Simulation summary

## Pt2Ni11B12 (space group No. 12)
r2SCAN results
unit cell volume (Z = 4): 847.0 Å³

## Ni6TiGe (space group No. 123)
r2SCAN results
unit cell volume (Z = 1): 89.60 Å³
volume per atom: 11.20 Å³

## In6PAs5 (space group No. 146)
PBEsol results
cell volume V (hexagonal axes, 36 atoms): 998.8 Å³

## Zr2Mg (space group No. 12)
PET-OMAD-S (machine-learned potential) results
conventional cell volume: 134.6 Å³
number of formula units Z: 2

## Y4SiTeSe2 (space group P2/m)
r²SCAN+rVV10 results
unit-cell volume (8 atoms): 203.8 Å³

## 1T-TiTe2 (space group P-3m1)
r²SCAN+rVV10 results
cell volume V (3 atoms): 82.19 Å³

## NiPt2Fe3 (space group No. 123)
PBEsol results
cell volume (Z = 1): 75.68 Å³

## AlHf2 (space group No. 140)
r²SCAN+rVV10 results
cell volume: 240.6 Å³
number of atoms in the cell: 12

## TiRb2F6 (space group No. 225)
LDA results
volume of the unit cell (Z = 4): 564.7 Å³

## LaLiTe2 (space group No. 156)
r²SCAN+rVV10 results
volume of the unit cell: 138.0 Å³
number of formula units Z: 1

## WTaGe2 (space group No. 6)
LDA results
unit cell volume (4 atoms): 63.80 Å³

## Sr2GeS4 (space group No. 11)
r²SCAN+rVV10 results
conventional cell volume (14 atoms): 347.5 Å³

## AlPt5Hf (space group No. 123)
r2SCAN results
cell volume V: 112.9 Å³
number of formula units Z: 1
volume per atom: 16.13 Å³

## SnMoTe4 (space group P2/m)
LDA results
unit-cell volume (Z = 1): 166.6 Å³

## GaIn3Ge4O14 (space group No. 166)
PBEsol results
unit cell volume (hexagonal axes): 682.0 Å³
number of atoms in the cell: 66

## LiHf2O3(BO3) (space group Pc)
r2SCAN results
volume of the conventional unit cell (20 atoms): 201.6 Å³
volume per atom: 10.08 Å³

## PdK2H2 (space group No. 139)
PBEsol results
volume of the unit cell (10 atoms): 198.6 Å³

## NbCo8 (space group I4/mmm)
SevenNet-l3i5 (machine-learned potential) results
cell volume: 207.8 Å³
number of formula units Z: 2

## VTaNa2Se4 (space group No. 187)
PBEsol results
cell volume V: 153.5 Å³
number of formula units Z: 1
volume per atom: 19.19 Å³

## Zn7STe6 (space group R-3m)
PET-OMAD-S (machine-learned potential) results
unit cell volume (hexagonal axes): 907.9 Å³
number of formula units Z: 3

## Cr2Cu3F17 (space group No. 13)
r²SCAN+U+rVV10 results
unit cell volume: 493.7 Å³
number of atoms in the cell: 44
volume per atom: 11.22 Å³

## CuGaInO4 (space group No. 8)
PBEsol results
unit cell volume: 162.1 Å³
number of formula units Z: 2

## RbNiO2 (space group Pna21)
r²SCANh results
volume of the conventional unit cell (16 atoms): 257.0 Å³

## SnPd5P (space group No. 123)
rev-vdW-DF2 results
volume of the conventional unit cell (7 atoms): 112.5 Å³